Simulation summary

LDA predicts that CsTlMg2Cl6 (space group P-6m2) (remark: doubtful: it includes the strain energy of another functional's geometry) has a formation energy referenced to the P63/mmc phases of CsMgCl₃ and TlMgCl₃ of 4.345 meV per atom.